DFT results

| Formula | Symmetry | Case | Theory | Remark | DOS within ~0.2 eV of EF [states/eV per atom] | Spin polarisation near the Fermi level [%] | Second-order elastic constant C11 [GPa] | Second-order elastic constant C12 [GPa] | Second-order elastic constant C13 [GPa] | Second-order elastic constant C33 [GPa] |
|---|---|---|---|---|---|---|---|---|---|---|
| rhombohedral intermetallic Ni7Co | R-3m | in the Mn7Co lattice | r2SCAN | doubtful: a control may not isolate what it is meant to, or may not be quite as described | 1.220 | -73.93 | 161.1 | 56.27 | 15.87 | 204.0 |